Crystal  Space group  Case  Functional  Refractive index at 589 nm, if that lies below the direct gap  Birefringence at 589 nm, if that lies below the direct gap
Ti2PoO6  Pbcn  gap: own, wavelength: 589, thickness: 500  r²SCAN with independent particles and r²SCANh's gap, at 589 nm  2.66  0.177